According to DFT-PBEsol, α-GeTe in R3m has a cell volume V (hexagonal axes) of 157.2 Å³ and a number of formula units Z of 3. According to DFT-PBEsol, L10 RhV has a unit cell volume (2 atoms) of 26.59 Å³ and a volume per atom of 13.29 Å³. At the DFT-PBEsol level, lanthanum indium aluminum antimonide (La2InAl2Sb) in Imm2 shows a volume of the conventional unit cell of 313.8 Å³ and a number of atoms in the cell of 12. According to DFT-PBEsol, indium aluminum gallium phosphide (In2AlGa3P6) in Cm has a unit-cell volume of 526.9 Å³ and a number of formula units Z of 2. According to DFT-r2SCAN, the Ta-W-Tl-In compound Ta18W12TlIn5 in Pmmn has a unit-cell volume of 1346 Å³, a number of formula units Z of 2 and a volume per atom of 18.69 Å³. According to AM05, LaPt4Si in Cmmm has a unit cell volume (Z = 2) of 209.9 Å³. At the DFT-PBE level, Zr2GeSiO8 in Cmmm shows a unit-cell volume of 263.6 Å³ and a number of formula units Z of 2. At the r²SCAN+rVV10 level, rubidium potassium vanadium hydride (RbKV2H6) in P-6m2 shows a unit-cell volume of 149.5 Å³ and a number of atoms in the cell of 10. According to r²SCAN+rVV10, Mg5N2Te2 in Imma has a unit cell volume (36 atoms) of 655.6 Å³. According to DFT-r2SCAN, the Ru-Rh-Ga compound Ru3RhGa4 in Pmmm has a unit cell volume of 107.8 Å³, a number of formula units Z of 1 and a volume per atom of 13.47 Å³. At the r²SCANh level, Ge3P4 in P-43m shows a volume of the conventional unit cell (7 atoms) of 142.5 Å³ and a volume per atom of 20.35 Å³. According to MACE-MPA-0 (machine-learned potential), the Hf-Co-Pd-In compound HfCoPdIn in F-43m has a volume of the conventional unit cell (16 atoms) of 264.0 Å³ and a volume per atom of 16.50 Å³. At the DFT-r2SCAN level, NbTi2CN2 in Imm2 shows a conventional cell volume (Z = 2) of 121.6 Å³. According to SevenNet-0 (machine-learned potential), the Ta-V-Pd compound TaV2Pd9 in P-3m1 has a unit cell volume (12 atoms) of 182.4 Å³. According to DFT-r2SCAN, thallium rhodium fluoride (TlRhF6) in R-3 has a conventional cell volume (hexagonal axes) of 324.5 Å³ and a number of atoms in the cell of 24. At the DFT-PBEsol level, the Ti-V-Sn compound Ti4VSn3 in I4/mmm shows a volume of the unit cell (16 atoms) of 281.8 Å³. At the DFT (LDA) level, the Y-Ag-Al compound Y3Ag2Al in P-3m1 shows a unit cell volume of 133.0 Å³ and a number of atoms in the cell of 6. According to DFT-r2SCAN, In3N2P in Cmc21 has a volume of the unit cell (Z = 4) of 442.2 Å³. At the DFT-HSE06 level, TaSr2NO3 in Immm shows a unit cell volume of 205.3 Å³ and a number of atoms in the cell of 14. At the SCAN level, In3Ga in Pm-3m shows a conventional cell volume of 96.24 Å³ and a number of atoms in the cell of 4. At the DFT-PBEsol level, gallium niobium oxide (GaNbO4) in P1 shows a unit cell volume of 302.7 Å³ and a number of atoms in the cell of 24. At the DFT-HSE06 level, the Ta-Pd compound TaPd in P4/nmm shows a volume of the conventional unit cell of 65.41 Å³ and a number of formula units Z of 2. At the r²SCAN+D3(BJ) level, the Ca-Mg-In compound Ca3MgIn4 in P4/mmm shows a volume of the conventional unit cell (Z = 1) of 209.2 Å³. According to DFT-r2SCAN, the Y-Rh-Sn compound Y5Rh4Sn in P4/mmm has a volume of the conventional unit cell (10 atoms) of 213.4 Å³ and a volume per atom of 21.34 Å³. According to WC, strontium calcium indium carbide (Sr2CaInC) in P4/mmm has a unit cell volume (5 atoms) of 146.3 Å³ and a volume per atom of 29.27 Å³. According to PET-OMat-S (machine-learned potential), indium aluminum nitride (InAlN2) in P3m1 has a unit cell volume of 106.1 Å³ and a number of formula units Z of 2. According to MACE-MPA-0 (machine-learned potential), beryllium mercury telluride (BeHg3Te4) in I-42m has a cell volume V (Z = 2) of 528.8 Å³ and a volume per atom of 33.05 Å³. According to MACE-MPA-0 (machine-learned potential), the Rh-Co compound Rh3Co13 in Cmm2 has a volume of the unit cell of 372.9 Å³ and a number of formula units Z of 2. At the DFT-PBEsol level, the In-Bi compound In5Bi in R32 shows a conventional cell volume (hexagonal axes, Z = 3) of 481.3 Å³. At the DFT-r2SCAN level, thorium cobalt gallium germanide (ThCo2GaGe) in I4mm shows a cell volume V (10 atoms) of 170.2 Å³. At the DFT-r2SCAN level, ZnCu2GeSe4 in Aem2 shows a volume of the conventional unit cell of 697.9 Å³ and a number of formula units Z of 4. At the DFT-HSE06 level, strontium indium phosphide (SrInP) in P4/nmm shows a conventional cell volume of 175.4 Å³ and a number of atoms in the cell of 6.